## MoNi$_{12}$Zn$_{3}$ [No. 123]
DFT-r2SCAN results
volume: 11 Å³ per atom

## Co$_{5}$Ni [No. 65], +1.6% axial strain along [100] at fixed cross-section
DFT (LDA) results
net magnetic moment: 1.4 μB per atom